DFT results

ReVB2 (Amm2)
functional: r²SCAN
phonon-limited resistivity at 300 K along the most conductive direction (r2SCAN): 13.39 μΩ cm
resistivity anisotropy ρ_max/ρ_min (r2SCAN): 1.73
phonon-limited resistivity at 77 K from the Ziman formula (r2SCAN): 1.88 μΩ cm
temperature coefficient of resistivity (TCR) due to electron-phonon scattering at 300 K, calculated with r2SCAN: 0.415 % per K
Drude mean free time of electrons at 300 K from the r2SCAN functional: 8.0 fs
plasma energy ħω_p (r2SCAN): 6.06 eV